{"compound": "monoclinic AgGeO(AsO₄)", "space_group": "No. 15", "system": "for T = 300 K", "method": "r2SCAN", "phonon frequency at which cumulative κ_lat reaches 50% of the total [cm^-1]": 64, "phonon frequency at which cumulative κ_lat reaches 90% of the total [cm^-1]": 302}
{"compound": "cubic SnTe", "space_group": "No. 221", "method": "r2SCAN+rVV10", "interband contribution to ε2 at 3 eV": 27, "interband contribution to ε2 at 5 eV": 2.9}
{"compound": "MgGa2SnN4", "space_group": "I-42m", "method": "r2SCAN with spin–orbit coupling", "r2SCAN-calculated gap including spin-orbit effects [eV]": 1.65}
{"compound": "Sr4SeS3", "space_group": "P4/mmm", "method": "r2SCAN+rVV10 shifted to the HSE06 gap", "n(0)": 2.10, "ε∞": 4.42, "real part of the complex refractive index at 589 nm": 2.19, "Δn(λ → ∞)": 0.001, "optical birefringence at 589 nm": 0.002, "V-number": 17}
{"compound": "monoclinic KB₃SeO₇", "space_group": "No. 14", "method": "r2SCAN", "ε∞": 2.32, "ionic contribution to the dielectric constant": 1.94, "n": 1.52, "optical anisotropy Δn": 0.047, "reflectivity below the band gap": 0.043, "electronic polarizability αe [Å³ per formula unit]": 12.9}
{"compound": "triclinic Ag₂Zn₂AlGaTe₆", "space_group": "No. 1", "system": "P = 3 GPa", "method": "PET-MAD-S 1.6 (machine-learned potential)", "lowest ω_opt(Γ) (< 0 if imaginary) [cm^-1]": 28.50}
{"compound": "CdZnS2", "space_group": "Cmmm", "method": "HSE06", "calculated VBM–CBM gap [eV]": 2.72}
{"compound": "tetragonal CaFeCoAs₂", "space_group": "No. 119", "method": "r2SCAN", "Vzz at the Co nucleus [×10²¹ V/m²]": -4.40, "ηQ(Co)": 0.68, "Co quadrupolar coupling constant CQ (absolute value) [MHz]": 44.7, "frequency of the uppermost Co NQR line [MHz]": 9.11, "Vzz at the As nucleus [×10²¹ V/m²]": 6.42, "ηQ(As)": 0.59}
{"compound": "Ag3CoF6", "space_group": "Immm", "method": "r2SCAN+U", "shortest Co–F distance [Å]": 1.84, "shortest Ag–F distance [Å]": 2.30}
{"compound": "tetragonal K₂NaNiF₆", "space_group": "No. 139", "system": "(1 0 1) facet, outermost layer half a layer of Na, subsurface K, from the bulk band edges", "method": "r2SCAN+U", "surface electron affinity (EA) [eV]": 4.39}
{"compound": "Au2SbTe", "space_group": "R-3m", "method": "r2SCAN", "number of electrons in occupied 5d states per Au atom": 9.6, "normalized first moment of the occupied Au 5d projected density of states about EF [eV]": -4.66, "number of electrons in occupied 5s states per Sb atom": 1.8, "normalized first moment of the occupied Sb 5s projected density of states about EF [eV]": -9.37, "number of electrons in occupied 5p states per Sb atom": 3.3, "normalized first moment of the occupied Sb 5p projected density of states about EF [eV]": -3.54}
{"compound": "orthorhombic K₂LiLuAs₂", "space_group": "No. 72", "method": "r2SCAN+rVV10", "formation energy from the elements [eV/atom]": -0.97}